| formula | space group | theory | result |
|---|---|---|---|
| zirconium triselenide | P2$_1$/m | r2SCAN+D3(BJ) | unit cell volume (8 atoms) 191.6 Å³ |
| PtV2S4Se2 | C2/m | HSE06+D3(BJ) | unit cell volume 304.1 Å³; number of formula units Z 2; volume per atom 16.90 Å³ |
| Be1 Cd1 S4 Zn2 | R3m | SevenNet-0 (machine-learned potential) | unit cell volume (hexagonal axes, 24 atoms) 483.0 Å³ |
| Pb1 Pd1 Sm1 | P$\bar{6}$2m | DFT-PBE | unit cell volume (Z = 3) 215.6 Å³; volume per atom 23.96 Å³ |
| AgAuH2S2 | P2/c | r2SCAN+D4 | unit cell volume 219.8 Å³; number of atoms in the cell 12 |
| WMo | Cmmm | SevenNet-0 (machine-learned potential) | unit cell volume (4 atoms) 64.47 Å³ |
| As4 Te3 | R$\bar{3}$m | HSEsol | unit cell volume (hexagonal axes) 522.9 Å³; number of formula units Z 3 |
| Mg5 S2 Te4 Zn1 | P3m1 | DFT-HSE06 | unit cell volume (Z = 1) 347.5 Å³ |
| Ag1 Al1 Ir1 Mg1 | F$\bar{4}$3m | MACE-MPA-0 (machine-learned potential) | unit cell volume (16 atoms) 247.8 Å³ |
| Mg1 O3 Zn2 | C2 | DFT-PBE | unit cell volume 295.4 Å³; number of atoms in the cell 24 |
| InAl5Sb6 | Pm | PET-MAD-S 1.6 (machine-learned potential) | unit cell volume 364.3 Å³; number of formula units Z 1 |
| Cd3 Mg1 S2 Te2 | Pm | MACE-MPA-0 (machine-learned potential) | unit cell volume 246.2 Å³; number of formula units Z 1; volume per atom 30.78 Å³ |
| Na2PdTe2 | Cmc21 | r2SCAN+rVV10 | unit cell volume 536.8 Å³; number of formula units Z 4; volume per atom 26.84 Å³ |
| Hf2SnC MAX phase | P63/mmc | DFT-r2SCAN | unit cell volume (8 atoms) 138.6 Å³ |
| Ba1 Cu1 Sc1 Se1 Te2 | Cmc2$_1$ | MACE-MPA-0 (machine-learned potential) | unit cell volume 683.1 Å³; number of atoms in the cell 24 |
| As2 Cu2 Li1 Na1 Rb2 | Pm | DFT-HSE06 | unit cell volume 218.9 Å³; number of formula units Z 1; volume per atom 27.36 Å³ |
| Ac2 F2 Se1 Te1 | P4/nmm | r2SCAN+rVV10 | unit cell volume 287.3 Å³; number of atoms in the cell 12; volume per atom 23.94 Å³ |
| Br1 Cl5 N2 Y4 | Cm | DFT-PBEsol | unit cell volume 542.2 Å³; number of formula units Z 2 |
| Al1 Mg2 Na1 Se4 | I$\bar{4}$2m | DFT-PBEsol | unit cell volume 417.8 Å³; number of formula units Z 2 |
| Mn1 S4 Sn2 | Imma | DFT-r2SCAN | unit cell volume (28 atoms) 628.6 Å³ |
| Ca2 N2 Zn1 | I4/mmm | DFT-r2SCAN | unit cell volume (Z = 2) 159.5 Å³ |
| Al3 Cd1 Sb5 | P6$_3$/mmc | r2SCAN+rVV10 | unit cell volume 486.4 Å³; number of formula units Z 2 |
| Hg1 Li9 | R$\bar{3}$m | DFT-r2SCAN | unit cell volume (hexagonal axes) 573.9 Å³; number of atoms in the cell 30 |
| Ca1 Ni1 Si3 Sr1 | P$\bar{6}$2m | DFT-r2SCAN | unit cell volume 372.0 Å³; number of formula units Z 3 |